Computed values

r²SCAN+D4 run on alpha-germanium selenide finished: cell volume = 191.6 Å³, number of atoms in the cell = 8
revTPSS run on Sr-122 (space group I4/mmm) finished: cell volume (10 atoms) = 184.6 Å³